Co4Cu3Al (Cm, no. 8) by DFT-PBEsol (remark: another spin order may be lower) -> magnetic moment 5.09 μB/formula unit